Calculated properties

crystal  symmetry  theory  result
ScPt2Zn  No. 123  r2SCAN+SOC  unit cell volume 63.42 Å³; number of formula units Z 1
rock-salt ZrN  No. 225  WC  volume of the conventional unit cell 94.88 Å³; number of formula units Z 4
Mg2CoF6  P-31c  PBE+U  cell volume (Z = 2) 204.1 Å³
B2 ZrRu  -  DFT-PBEsol  unit cell volume (Z = 1) 33.77 Å³
HfNb3C2N2  No. 47  PET-MAD-S 1.6 (machine-learned potential)  unit cell volume (8 atoms) 90.61 Å³; volume per atom 11.33 Å³
CsRhF6  No. 148  DFT-PBEsol  conventional cell volume (hexagonal axes) 425.8 Å³; number of atoms in the cell 24
Sn2Se3  P-3m1  DFT (LDA)  cell volume V (5 atoms) 128.0 Å³; volume per atom 25.61 Å³
L12 La3In  No. 221  DFT-r2SCAN  volume of the unit cell 131.2 Å³; number of atoms in the cell 4; volume per atom 32.79 Å³
LiAgGa2S4  No. 82  PET-MAD-S 1.6 (machine-learned potential)  volume of the conventional unit cell (16 atoms) 332.9 Å³
CaWSe4  No. 88  DFT-r2SCAN  conventional cell volume 676.1 Å³; number of formula units Z 4
K2SnBr6  P21/c  r2SCAN+rVV10  cell volume V (18 atoms) 575.6 Å³
Co3Pd8  No. 12  EAM (force field)  unit cell volume (22 atoms) 305.7 Å³; volume per atom 13.89 Å³
CaRuGe3  No. 194  DFT-r2SCAN  unit-cell volume 185.5 Å³; number of formula units Z 2
K2MnF4  No. 139  DFT-r2SCAN  unit cell volume 228.8 Å³; number of atoms in the cell 14
CaMgYZn  No. 216  DFT-PBEsol  volume of the unit cell (Z = 4) 399.8 Å³
Cu3ZnO4  No. 8  DFT-r2SCAN  unit cell volume 1760 Å³; number of formula units Z 20; volume per atom 11.00 Å³